Calculated properties

According to DFT (r2SCAN), L10 PdCd has a R(450 nm) of 51 %, a R(550 nm) of 55 %, a R(633 nm) of 61 % and a R(650 nm) of 63 %.

At the DFT (r2SCAN) level, In2Ga (I4/mcm) shows a R(450 nm) of 88 %, a R(550 nm) of 88 %, a R(633 nm) of 88 % and a R(650 nm) of 88 %.

According to DFT (r2SCAN), Sc3Cu4Ge2Si2 (Immm) has a R(450 nm) of 50 %, a R(550 nm) of 50 %, a R(633 nm) of 50 % and a R(650 nm) of 50 %.

At the DFT (r2SCAN) level, Ta3Nb4Au (Pmmm) shows a R(450 nm) of 52 %, a R(550 nm) of 60 %, a R(633 nm) of 62 % and a R(650 nm) of 63 %.

At the DFT (r2SCAN) level, La2Ag3Ga5 (Ibam) shows a R(450 nm) of 50 %, a R(550 nm) of 53 %, a R(633 nm) of 56 % and a R(650 nm) of 56 %.

According to DFT (r2SCAN), YZr7 (Fm-3m) has a R(450 nm) of 53 %, a R(550 nm) of 54 %, a R(633 nm) of 58 % and a R(650 nm) of 59 %.

At the DFT (r2SCAN) level, Li2PtIn (F-43m) shows a R(450 nm) of 49 %, a R(550 nm) of 76 %, a R(633 nm) of 81 % and a R(650 nm) of 83 %.

At the r2SCAN+rVV10 level, Sn2Se2S (Cmc21) shows a R(450 nm) of 49 %, a R(550 nm) of 43 %, a R(633 nm) of 36 % and a R(650 nm) of 36 %.

According to DFT (r2SCAN), Sr3Ni4Ge4 (Immm) has a R(450 nm) of 44 %, a R(550 nm) of 49 %, a R(633 nm) of 56 % and a R(650 nm) of 57 %.

According to DFT (r2SCAN), PdZnInGa (I4mm) has a R(450 nm) of 65 %, a R(550 nm) of 68 %, a R(633 nm) of 68 % and a R(650 nm) of 68 %.

According to DFT (r2SCAN), La2Pd4Zn3Al (P-4m2) has a R(450 nm) of 49 %, a R(550 nm) of 59 %, a R(633 nm) of 60 % and a R(650 nm) of 60 %.

According to DFT (r2SCAN), CaAg5In2 (Immm) has a R(450 nm) of 61 %, a R(550 nm) of 78 %, a R(633 nm) of 81 % and a R(650 nm) of 82 %.

According to DFT (r2SCAN), La3RhGa3Si2 (P-62m) has a R(450 nm) of 52 %, a R(550 nm) of 55 %, a R(633 nm) of 54 % and a R(650 nm) of 53 %.

At the DFT (r2SCAN) level, Y3RhIrPtZn3 (P-6) shows a R(450 nm) of 51 %, a R(550 nm) of 51 %, a R(633 nm) of 56 % and a R(650 nm) of 58 %.

At the DFT (r2SCAN) level, Ta4NbGeB2 (I4/mcm) shows a R(450 nm) of 48 %, a R(550 nm) of 49 %, a R(633 nm) of 53 % and a R(650 nm) of 53 %.

At the DFT (r2SCAN) level, TiMoC2 (R-3m) shows a R(450 nm) of 48 %, a R(550 nm) of 41 %, a R(633 nm) of 47 % and a R(650 nm) of 49 %.